Br2Cl4GdRb3 (space group C2, no. 5)
functional: r2SCAN+rVV10
site-resolved magnetic moment (Gd): 6.95 μ_B

Cr8HfNb3 (space group P3m1, no. 156)
functional: DFT-r2SCAN
site-resolved magnetic moment (Hf): 0.05 μ_B

Li4Ba2InSb3 (space group P-4m2)
functional: r2SCAN+rVV10
site-resolved magnetic moment (Ba): 0.03 μ_B
site-resolved magnetic moment (In): 0.13 μ_B

Cl2F6K3Re (space group C2/m, no. 12)
functional: DFT-r2SCAN
site-resolved magnetic moment (Re): 0.91 μ_B

Co3FeO16P4 (space group Pm, no. 6)
functional: r2SCAN+U
site-resolved magnetic moment (Fe): 3.97 μ_B

Mn2NiS4 (space group C2/m, no. 12)
functional: DFT-r2SCAN
site-resolved magnetic moment (Ni): -1.17 μ_B
site-resolved magnetic moment (Mn): 3.63 μ_B

Al3CuZr2 (space group P63/mmc, no. 194)
functional: DFT-r2SCAN
site-resolved magnetic moment (Zr): 0.43 μ_B

AgI4Mn (space group I-4, no. 82)
functional: r2SCAN+U+rVV10
site-resolved magnetic moment (Ag): -0.09 μ_B
site-resolved magnetic moment (Mn): 4.42 μ_B
site-resolved magnetic moment (I): -0.11 μ_B

BiCeO2Y (space group I4mm, no. 107)
functional: DFT-r2SCAN
site-resolved magnetic moment (Ce): 0.75 μ_B

F4Pu2Te (space group R-3m, no. 166)
functional: DFT-r2SCAN
site-resolved magnetic moment (Pu): 4.47 μ_B
site-resolved magnetic moment (Te): -0.06 μ_B

BrHIPa (space group R3m, no. 160)
functional: r2SCAN+rVV10
site-resolved magnetic moment (Pa): 1.18 μ_B
site-resolved magnetic moment (H): 0.03 μ_B

CrGa2Ru3 (space group P4/mmm, no. 123)
functional: DFT-r2SCAN
site-resolved magnetic moment (Cr): 2.06 μ_B

AuNi5 (space group Cmmm, no. 65)
functional: DFT-r2SCAN
site-resolved magnetic moment (Au): 0.08 μ_B

AgCl6Cs2Pu (space group Fm-3m, no. 225)
functional: r2SCAN+rVV10
site-resolved magnetic moment (Pu): 4.68 μ_B

ordered Sr0.5Ca0.5CuGe (space group P-3m1, no. 164)
functional: DFT-r2SCAN
site-resolved magnetic moment (Cu): 0.04 μ_B
site-resolved magnetic moment (Ge): 0.05 μ_B

HfNiPu2S5 (space group Cmc21, no. 36)
functional: DFT-r2SCAN
site-resolved magnetic moment (Ni): -0.32 μ_B
site-resolved magnetic moment (Hf): 0.04 μ_B

Ac5O12Pd2 (space group C2/m, no. 12)
functional: DFT-r2SCAN
site-resolved magnetic moment (Pd): 0.13 μ_B

Cu5MnZn8 (space group C2, no. 5)
functional: DFT-r2SCAN
site-resolved magnetic moment (Mn): 3.97 μ_B

Ag3Cl8W (space group C222, no. 21)
functional: r2SCAN+U+rVV10
site-resolved magnetic moment (W): 0.64 μ_B

AuCl6CuRb (space group P1, no. 1)
functional: r2SCAN+U+rVV10
site-resolved magnetic moment (Cu): 0.56 μ_B

Co7Pd (space group Fm-3m, no. 225)
functional: DFT-r2SCAN
site-resolved magnetic moment (Pd): 0.31 μ_B

AuC2Sc4Sn (space group P-6m2, no. 187)
functional: DFT-r2SCAN
site-resolved magnetic moment (Au): 0.03 μ_B

Zr6MnFe (space group Amm2)
functional: DFT-r2SCAN
site-resolved magnetic moment (Mn): 3.41 μ_B
site-resolved magnetic moment (Fe): 1.77 μ_B

Au2La2Sc (space group P4/mbm, no. 127)
functional: DFT-r2SCAN
site-resolved magnetic moment (Sc): 0.06 μ_B

Br7Rb3V (space group Cm, no. 8)
functional: r2SCAN+U+rVV10
site-resolved magnetic moment (V): 1.16 μ_B

LaSc2Zn6 (space group P6/mmm)
functional: DFT-r2SCAN
site-resolved magnetic moment (La): 0.06 μ_B
site-resolved magnetic moment (Sc): 0.17 μ_B

AgCl9Cs3Mn2 (space group P-3m1, no. 164)
functional: r2SCAN+U+rVV10
site-resolved magnetic moment (Ag): -0.19 μ_B
site-resolved magnetic moment (Mn): 4.31 μ_B

CoSi2Y (space group P21/m, no. 11)
functional: DFT-r2SCAN
site-resolved magnetic moment (Co): 0.60 μ_B

CoEu2O14S2Te2 (space group P-1, no. 2)
functional: DFT-r2SCAN
site-resolved magnetic moment (Eu): 6.35 μ_B

La3NpO8Rb3 (space group R-3m, no. 166)
functional: DFT-r2SCAN
site-resolved magnetic moment (Np): 2.60 μ_B

AgCuIrO4 (space group Imma, no. 74)
functional: DFT-r2SCAN
site-resolved magnetic moment (Ag): 0.08 μ_B
site-resolved magnetic moment (Cu): -0.40 μ_B
site-resolved magnetic moment (Ir): 0.61 μ_B

Hf4MnFe3 (space group P4/mmm)
functional: DFT-r2SCAN
site-resolved magnetic moment (Mn): 2.87 μ_B